According to r²SCAN + SOC, FePTe (P21/c) (remark: The undoped crystal's own electrons and holes change the coefficient by 10 μV/K or more up to 10¹⁹ per cm³ at 900 K, and the second set's often at heavier doping and lower temperature too. Those values, of which some even have their sign reversed, hang on the gap, and on giving electrons and holes the same relaxation time. r2SCAN usually makes a gap too narrow) has a ni at 600 K of 4.3e+16 per cm³ and a ni at 900 K of 2.8e+18 per cm³.